Simulation summary

r2SCAN+U gives the cesium rubidium nickel fluoride Cs₃Rb₃NiF₈ in R3̄m a principal EFG component Vzz at the Cs site of 16.0 ×10²¹ V/m², an electric field gradient asymmetry η at the cesium nucleus of 0.93, a modulus of the cesium nuclear quadrupole coupling e²Qq/h of 1.33 MHz, a highest-frequency Cs NQR line of 0.258 MHz, a principal EFG component Vzz at the Rb site of 9.09 ×10²¹ V/m² and an electric field gradient asymmetry η at the rubidium nucleus of 0.47. r2SCAN predicts that Gd3In5O12 in Ia-3d has a principal EFG component Vzz at the Gd site of -6.47 ×10²¹ V/m², an electric field gradient asymmetry η at the gadolinium nucleus of 0.89, a modulus of the gadolinium nuclear quadrupole coupling e²Qq/h of 199 MHz, a highest-frequency Gd NQR line of 112 MHz, a principal EFG component Vzz at the O site of 4.74 ×10²¹ V/m² and an electric field gradient asymmetry η at the oxygen nucleus of 0.69. r2SCAN gives intermetallic Sr₂Pt₂In in C2/c a principal EFG component Vzz at the Sr site of 5.94 ×10²¹ V/m², an electric field gradient asymmetry η at the strontium nucleus of 0.98, a modulus of the strontium nuclear quadrupole coupling e²Qq/h of 43.8 MHz, a highest-frequency Sr NQR line of 6.69 MHz, a principal EFG component Vzz at the In site of -6.06 ×10²¹ V/m² and an electric field gradient asymmetry η at the indium nucleus of 0.09. r2SCAN+rVV10 gives Ba2RhN in I-42d a principal EFG component Vzz at the Ba site of -25.5 ×10²¹ V/m², an electric field gradient asymmetry η at the barium nucleus of 0.04, a modulus of the barium nuclear quadrupole coupling e²Qq/h of 146 MHz, a highest-frequency Ba NQR line of 72.9 MHz, a principal EFG component Vzz at the Rh site of -17.9 ×10²¹ V/m² and an electric field gradient asymmetry η at the rhodium nucleus of 0.00. r2SCAN predicts that ScHfCS in P3̄m1 has a principal EFG component Vzz at the Sc site of 0.68 ×10²¹ V/m², an electric field gradient asymmetry η at the scandium nucleus of 0.00, a modulus of the scandium nuclear quadrupole coupling e²Qq/h of 3.64 MHz, a highest-frequency Sc NQR line of 0.779 MHz, a principal EFG component Vzz at the Hf site of 0.63 ×10²¹ V/m² and an electric field gradient asymmetry η at the hafnium nucleus of 0.00. r2SCAN gives BaAgGa2Al in I-4m2 a principal EFG component Vzz at the Ba site of 3.11 ×10²¹ V/m², an electric field gradient asymmetry η at the barium nucleus of 0.00, a modulus of the barium nuclear quadrupole coupling e²Qq/h of 17.7 MHz, a highest-frequency Ba NQR line of 8.87 MHz, a principal EFG component Vzz at the Ag site of -1.75 ×10²¹ V/m² and an electric field gradient asymmetry η at the silver nucleus of 0.00. r2SCAN predicts that FeGeAsO in Pmc21 has a principal EFG component Vzz at the As site of 9.11 ×10²¹ V/m², an electric field gradient asymmetry η at the arsenic nucleus of 0.59, a modulus of the arsenic nuclear quadrupole coupling e²Qq/h of 68.5 MHz, a highest-frequency As NQR line of 36.2 MHz, a principal EFG component Vzz at the O site of -6.14 ×10²¹ V/m² and an electric field gradient asymmetry η at the oxygen nucleus of 0.25. r2SCAN gives the magnesium tungsten rhodium boride Mg₂WRh₅B₂ in P4/mbm a principal EFG component Vzz at the Mg site of -0.23 ×10²¹ V/m², an electric field gradient asymmetry η at the magnesium nucleus of 0.67, a modulus of the magnesium nuclear quadrupole coupling e²Qq/h of 1.13 MHz, a highest-frequency Mg NQR line of 0.315 MHz, a principal EFG component Vzz at the W site of -22.5 ×10²¹ V/m² and an electric field gradient asymmetry η at the tungsten nucleus of 0.00. r2SCAN gives NaSF₅ in Pnma a principal EFG component Vzz at the Na site of 0.63 ×10²¹ V/m², an electric field gradient asymmetry η at the sodium nucleus of 0.83, a modulus of the sodium nuclear quadrupole coupling e²Qq/h of 1.60 MHz, a highest-frequency Na NQR line of 0.886 MHz, a principal EFG component Vzz at the S site of -14.2 ×10²¹ V/m² and an electric field gradient asymmetry η at the sulfur nucleus of 0.02. r2SCAN+rVV10 gives intermetallic Ba₂Ni in P6₃mc a principal EFG component Vzz at the Ni site of -0.20 ×10²¹ V/m², an electric field gradient asymmetry η at the nickel nucleus of 0.00, a modulus of the nickel nuclear quadrupole coupling e²Qq/h of 0.790 MHz and a highest-frequency Ni NQR line of 0.395 MHz. r2SCAN+rVV10 gives the potassium sodium aluminum phosphide K₂NaAlP₂ in Ibam a principal EFG component Vzz at the P site of -2.95 ×10²¹ V/m² and an electric field gradient asymmetry η at the phosphorus nucleus of 0.00. r2SCAN+rVV10 gives Cs₄Ag₂SbP in Amm2 a principal EFG component Vzz at the P site of -2.56 ×10²¹ V/m² and an electric field gradient asymmetry η at the phosphorus nucleus of 0.90.